DFT results

SmAu₃Al₇ (R3̄c, no. 167) by r²SCAN => critical tensile strain εc at peak stress 16 %, ideal tensile strength along the c axis 18.6 GPa